A15 Nb3Rh; PBEsol+DMFT; Sommerfeld parameter γ 9.136 mJ/(mol K²)
Ti3Rh4As4 [#6]; r²SCAN; energy above the convex hull 123 meV per atom; cohesive energy per atom 5.11 eV per atom; electronic density of states at the Fermi level N(EF) 0.84 per eV per atom; unenhanced Sommerfeld coefficient γ 21.7 mJ/(mol K²); volumetric mass density 8.03 g/cm^3
Ba3Ga2Sn7 [P2/m]; r²SCAN; energy above the convex hull 119 meV per atom; cohesive energy per atom 3.31 eV per atom; electronic density of states at the Fermi level N(EF) 0.45 per eV per atom; unenhanced Sommerfeld coefficient γ 12.7 mJ/(mol K²); volumetric mass density 6.25 g/cm^3; formation energy with SOC -0.424 eV per atom
Sr2RhAs [#11]; r2SCAN+rVV10; energy above the convex hull 132 meV per atom; cohesive energy per atom 4.01 eV per atom; electronic density of states at the Fermi level N(EF) 0.10 per eV per atom; unenhanced Sommerfeld coefficient γ 1.00 mJ/(mol K²); volumetric mass density 5.45 g/cm^3
RuCoCu2Al5 [Imm2], (010) surface, 18.5 Å film; PBEsol+DMFT; Sommerfeld parameter γ 20.277 mJ/(mol K²)
MgMn4S8 [#216]; r²SCAN; energy above the convex hull 56 meV per atom; cohesive energy per atom 3.86 eV per atom; electronic density of states at the Fermi level N(EF) 0.31 per eV per atom; unenhanced Sommerfeld coefficient γ 9.6 mJ/(mol K²); volumetric mass density 3.30 g/cm^3
Pd9InAl2 [P4/mmm]; r²SCAN; energy above the convex hull 45 meV per atom; cohesive energy per atom 4.43 eV per atom; electronic density of states at the Fermi level N(EF) 0.73 per eV per atom; unenhanced Sommerfeld coefficient γ 20.6 mJ/(mol K²); volumetric mass density 10.39 g/cm^3
Sr2CoHfO6 [#123]; r2SCAN+U; energy above the convex hull 73 meV per atom; electronic density of states at the Fermi level N(EF) 0.08 per eV per atom; unenhanced Sommerfeld coefficient γ 1.8 mJ/(mol K²); volumetric mass density 6.64 g/cm^3; formation energy with SOC -2.770 eV per atom
Ca2MoN3 [#15]; r²SCAN; energy above the convex hull 103 meV per atom; cohesive energy per atom 5.09 eV per atom; electronic density of states at the Fermi level N(EF) 0.24 per eV per atom; unenhanced Sommerfeld coefficient γ 3.36 mJ/(mol K²); volumetric mass density 4.16 g/cm^3
RbBaFe2Cl8 [#12]; r2SCAN+U+rVV10; energy above the convex hull 105 meV per atom; electronic density of states at the Fermi level N(EF) 0.72 per eV per atom; unenhanced Sommerfeld coefficient γ 20.5 mJ/(mol K²); volumetric mass density 2.83 g/cm^3
ordered Mg0.25Hg0.25Zn0.5Se [#121]; r2SCAN+rVV10; Cv (T = 50 K) 18.4 J/(mol K); Cv (T = 100 K) 33.6 J/(mol K); Cv (T = 200 K) 44.2 J/(mol K); Cv (T = 298 K) 47.2 J/(mol K); Cv (T = 600 K) 49.2 J/(mol K); Cv (T = 1000 K) 49.6 J/(mol K)
CoN [#216], -4.5% strain along [110], no Poisson relaxation; PBEsol+DMFT; Sommerfeld parameter γ 4.640 mJ/(mol K²)
Ti3Fe2Ni [#123]; r²SCAN; energy above the convex hull 15 meV per atom; cohesive energy per atom 4.94 eV per atom; electronic density of states at the Fermi level N(EF) 0.62 per eV per atom; unenhanced Sommerfeld coefficient γ 8.76 mJ/(mol K²); volumetric mass density 6.54 g/cm^3
SrAg3Sb2 [#12]; r2SCAN+rVV10; energy above the convex hull 36 meV per atom; cohesive energy per atom 3.24 eV per atom; electronic density of states at the Fermi level N(EF) 0.25 per eV per atom; unenhanced Sommerfeld coefficient γ 3.54 mJ/(mol K²); volumetric mass density 7.44 g/cm^3; formation energy with SOC -0.399 eV per atom
Sc2AgSn [#225]; GGA-PBEsol; softest optical mode frequency at q = 0 (negative if unstable) 86.18 cm⁻¹; average linear CTE at 300 K 13.80 ppm/°C; Grüneisen constant γ at 300 K 1.795; isobaric heat capacity at 300 K 100.28 J/(mol K); entropy at 298.15 K 163.64 J/(mol K)
MgNiGa [#107]; PBEsol+DMFT; Sommerfeld parameter γ 2.748 mJ/(mol K²)